Simulation summary

formula; symmetry; functional; result
Br8Cu2HfK; P-1, no. 2; r2SCAN+rVV10; "convex hull distance ΔE_hull 47 meV per atom; atomisation energy per atom 3.45 eV atom⁻¹; calculated density 4.55 g/cm^3; formation energy E_f calculated with spin–orbit coupling (SOC) -1.133 eV atom⁻¹"
Cs3ScS3; C2/m; r2SCAN+rVV10; "convex hull distance ΔE_hull 0.0 meV per atom; atomisation energy per atom 3.98 eV atom⁻¹; calculated density 3.46 g/cm^3"